{"compound": "2H-WS2", "space_group": "P63/mmc", "method": "r²SCAN", "explicit (electron-phonon) part of the temperature derivative of the energy gap at 300 K [meV/K]": -0.17, "electron-phonon zero-point renormalization of the band gap (fixed lattice) [meV]": -33, "constant-volume vibrational band-gap renormalisation at 300 K [meV]": -64}
{"compound": "AuRbTe", "space_group": "#51", "method": "r²SCAN", "explicit (electron-phonon) part of the temperature derivative of the energy gap at 300 K [meV/K]": -0.16, "electron-phonon zero-point renormalization of the band gap (fixed lattice) [meV]": -35, "constant-volume vibrational band-gap renormalisation at 300 K [meV]": -70}